Computed values

When RbMgInBr6 in P-31c is calculated with r²SCAN+rVV10, the electron density of states mass is 0.79 m_e, the effective density of conduction states at 300 K is 1.8e+19 per cm³, the distance to the next conduction band is 0.06 eV, the hole mass is 4.2 m_e, the hole density of states mass is 14 m_e and the effective density of valence states at 300 K is 1.4e+21 per cm³.
When a TiSe2 (0001) [P-3m1]/PbF2 (111) [Fm-3m] junction is calculated with r²SCAN+rVV10, the shortest distance across is 3.03 Å and the interface dipole is -0.13 eV.
When monoclinic BiTe2 in C2/m, No. 12 is calculated with GW (G0W0 from r²SCAN), the theoretical band gap is 0.75 eV.
When the (110) surface plane of tetragonal NbWMo3 in I4mm, No. 107 (8.9 Å thick film) is calculated with r²SCAN+SOC (remark: doubtful: it includes the strain energy of another functional's geometry), the surface energy is 3.01 J/m².